Calculated properties

At the r²SCAN level, PtGaAl (R-3m) shows a conventional cell volume (hexagonal axes) of 310.5 Å³ and a number of formula units Z of 6.
At the r²SCAN level, tetragonal CaMnGa$_{2}$Ge (P4/nmm) shows a cell volume of 194.7 Å³ and a number of atoms in the cell of 10.
At the r²SCAN level, Ir2Si3 (P21/c) shows a unit cell volume of 319.2 Å³, a number of formula units Z of 4 and a volume per atom of 15.96 Å³.
According to r²SCAN+U, ZnFeBTe4O12 (No. 24) has a cell volume (76 atoms) of 1170 Å³ and a volume per atom of 15.40 Å³.
According to r²SCAN, half-Heusler TiNiSi has a volume of the conventional unit cell of 170.1 Å³ and a number of formula units Z of 4.
At the SevenNet-l3i5 (machine-learned potential) level, orthorhombic Y$_{3}$NbO$_{7}$ (Cmcm) shows a unit cell volume (Z = 4) of 593.7 Å³.
At the r²SCAN+rVV10 level, orthorhombic Sc$_{3}$Ni$_{3}$Li$_{2}$ZnAl$_{3}$ (Imm2) shows a unit cell volume (24 atoms) of 345.7 Å³.
At the r²SCAN+D3(BJ)-ATM level, rhombohedral MgCu$_{2}$Se$_{2}$ (R-3m) shows a unit cell volume (hexagonal axes, Z = 3) of 265.8 Å³.
According to PET-OMAD-S+D3(BJ) (machine-learned potential), cubic perovskite CsPbCl$_{3}$ has a volume of the conventional unit cell (5 atoms) of 171.2 Å³.
At the r²SCAN+U level, tetragonal CrCmO$_{4}$ (I4$_{1}$22) shows a unit cell volume (24 atoms) of 337.2 Å³.
According to r²SCAN, tetragonal ZrIrAl$_{5}$ (P4/mmm) has a unit cell volume (Z = 1) of 118.9 Å³.
At the r²SCAN+rVV10 level, triclinic Ag$_{18}$Bi$_{5}$PtSe$_{18}$ (P1) shows a volume of the conventional unit cell (42 atoms) of 976.5 Å³ and a volume per atom of 23.25 Å³.
According to r²SCAN, orthorhombic MgTi$_{3}$N$_{4}$ (Cmmm) has a unit-cell volume of 152.6 Å³ and a number of atoms in the cell of 16.
At the GGA-PBE level, monoclinic Mo$_{2}$S$_{3}$ (P2$_{1}$/m) shows a unit cell volume (Z = 2) of 167.1 Å³.
According to r²SCAN+rVV10, orthorhombic La$_{4}$InBiN (Cmcm) has a unit cell volume (Z = 4) of 851.8 Å³.
At the r²SCAN level, monoclinic Pd$_{4}$Ag (C2/m) shows a unit cell volume (Z = 2) of 153.5 Å³.
According to HSE06+D3, rhombohedral SbSeCl (R-3m) has a unit cell volume (hexagonal axes) of 517.7 Å³ and a number of atoms in the cell of 18.
According to r²SCAN, anti-Ruddlesden-Popper Ca$_{4}$P$_{2}$O has a conventional cell volume (14 atoms) of 302.4 Å³.
At the GGA-PBEsol level, monoclinic LiAg$_{2}$ScBi$_{2}$ (C2/m) shows a unit cell volume (Z = 2) of 259.0 Å³ and a volume per atom of 21.58 Å³.
According to r²SCANh, tetragonal KCd$_{2}$InSe$_{4}$ (I-42m) has a cell volume V of 491.9 Å³ and a number of formula units Z of 2.
According to HSE, NdSmS3 (Pnma) has a unit cell volume (20 atoms) of 464.6 Å³.
According to r²SCAN+rVV10, Rb3AsSe3 (P213) has a unit-cell volume of 1008 Å³ and a number of atoms in the cell of 28.
According to GGA-PBEsol, orthorhombic Ge$_{3}$C (Imm2) has a cell volume of 275.1 Å³ and a number of formula units Z of 4.
According to MACE-MPA-0 (machine-learned potential), MnP-type WP (Pnma) has a unit cell volume of 116.9 Å³, a number of atoms in the cell of 8 and a volume per atom of 14.61 Å³.